First-principles data

SnSr2BaN (space group P4/mmm, tetragonal) was studied in r2SCAN+rVV10, where its magnetic moment per atom equals 0.08 Bohr magnetons per atom.
Ta3B4 (space group Immm, orthorhombic) was studied in r2SCAN, where its current spin polarisation (positive for majority spin) equals 0.00 %, its smallest principal plasma frequency equals 5.51 eV, its free-carrier plasma frequency along the direction where it is highest equals 6.59 eV, its resistivity–mean free path product equals 11.0 10⁻¹⁶ Ω m², its resistivity × electron MFP, best axis equals 9.0 10⁻¹⁶ Ω m² and its ρλ along the worst axis equals 13.2 10⁻¹⁶ Ω m².